Calculated properties

r2SCAN predicts that 1T-LiTiSe2 [P-3m1] has a unit cell volume (4 atoms) of 73.67 Å³. r2SCAN gives Ca₂Sb [I4/mmm] a unit cell volume of 379.3 Å³ and a number of atoms in the cell of 12. PET-OMat-S (machine-learned potential) predicts that MgZr [R-3m] has a unit cell volume (hexagonal axes) of 135.5 Å³ and a number of formula units Z of 3. r2SCAN gives CaAg₂TiF₈ [P2/m] a unit cell volume of 181.3 Å³, a number of formula units Z of 1 and a volume per atom of 15.11 Å³. r2SCAN gives LiInSiO₄ olivine a unit cell volume of 308.8 Å³ and a number of formula units Z of 4. LDA predicts that rhombohedral K₂Sn₂O₃ has a unit cell volume (hexagonal axes, Z = 3) of 416.4 Å³ and a volume per atom of 19.83 Å³. LDA gives LiZnP [F-43m] a unit cell volume of 176.3 Å³ and a number of atoms in the cell of 12. r2SCAN+rVV10 predicts that AuS3O9F3 [P21/c] has a unit cell volume of 908.8 Å³ and a number of atoms in the cell of 64. revPBE predicts that Ta₂Nb₃C₅ [Immm] has a unit cell volume (20 atoms) of 227.0 Å³. PBEsol gives HfZrPd [P4/nmm] a unit cell volume of 229.9 Å³ and a number of formula units Z of 4. r2SCAN+rVV10 predicts that Ag₂CdSiTe₂Se₂ [C2] has a unit cell volume of 446.2 Å³, a number of atoms in the cell of 16 and a volume per atom of 27.89 Å³. LAK predicts that NaMgSb [P4/nmm] has a unit cell volume (Z = 2) of 166.7 Å³ and a volume per atom of 27.79 Å³. MACE-MPA-0 (machine-learned potential) gives PdPbS [Pca2₁] (remark: doubtful: it relaxed to a cell whose proportions differ from the given one's by over 8%) a unit cell volume of 256.8 Å³ and a number of atoms in the cell of 12. vdW-DF-cx predicts that 3R-CuInO₂ has a unit cell volume (hexagonal axes, 12 atoms) of 164.8 Å³. PET-OMAD-S (machine-learned potential) predicts that Sr₆Te₅Se [C2/m] has a unit cell volume (Z = 2) of 837.6 Å³. r2SCAN gives KCoRhSe₃ [P2₁/m] a unit cell volume of 276.2 Å³, a number of atoms in the cell of 12 and a volume per atom of 23.02 Å³. PBE predicts that Nb [Im-3m] has a unit cell volume of 36.55 Å³, a number of atoms in the cell of 2 and a volume per atom of 18.28 Å³. HSE06 gives 2H-AlN a unit cell volume of 41.48 Å³, a number of formula units Z of 2 and a volume per atom of 10.37 Å³. PBEsol predicts that V₄Au₃ [P6/mmm] has a unit cell volume (Z = 1) of 107.8 Å³. PET-OMat-S (machine-learned potential) predicts that Na2CdSiSeS3 [P2] has a unit cell volume (16 atoms) of 360.5 Å³. r2SCAN+D3(BJ)-ATM predicts that SrZnTeO₅ [C2/c] has a unit cell volume (32 atoms) of 429.2 Å³. r2SCAN predicts that Mg₄GeS₂ [Fd-3m] has a unit cell volume of 1261 Å³ and a number of formula units Z of 8. PET-MAD-S 1.6 (machine-learned potential) gives La4SbTe2Se [P2/m] a unit cell volume (8 atoms) of 262.2 Å³. MACE-MPA-0 (machine-learned potential) gives Re2MoO9 [P4/mmm] a unit cell volume (12 atoms) of 166.1 Å³ and a volume per atom of 13.84 Å³. PBEsol gives Ti₃CuN [Cmcm] a unit cell volume (Z = 4) of 255.6 Å³. PBE gives Pb3Bi2 [P-3m1] a unit cell volume (5 atoms) of 182.8 Å³ and a volume per atom of 36.57 Å³. PBEsol gives Hg₄S₂SeTe [Cm] (remark: doubtful) a unit cell volume of 453.2 Å³ and a number of formula units Z of 2. PET-MAD-S 1.6 (machine-learned potential) gives GeSi3 [P2/m] a unit cell volume of 166.2 Å³ and a number of formula units Z of 2. PBE predicts that PtZn₂ [Fm-3m] has a unit cell volume of 213.5 Å³ and a number of atoms in the cell of 12. PBE gives TiPtSi₂ [P4/mmm] a unit cell volume (Z = 1) of 57.37 Å³. GFN1-xTB (tight binding) predicts that SnGe [P6₃mc] has a unit cell volume (4 atoms) of 113.1 Å³. r2SCAN gives AlS [Pnnm] a unit cell volume of 184.7 Å³ and a number of formula units Z of 4.